| Compound | Symmetry | Case | Method | Strain normal to the (0001) plane [%] |
|---|---|---|---|---|
| barium chromium fluoride (BaCrF₆) | #166 | biaxial ε∥ = -1%, (0001) plane | r²SCAN | 0.516 |
| Zr4NiGaN2 | P-6m2 | +1.5% biaxial strain in the (0001) plane | r²SCAN | -1.583 |
| iron silicide (Fe₅Si) | #189 | biaxial ε∥ = +0.5%, (0001) plane | GGA-PBEsol | -0.343 |
| intermetallic PdNi₃Au₃In₃ | #156 | biaxial ε∥ = -1.6%, (0001) plane | r²SCAN | 1.349 |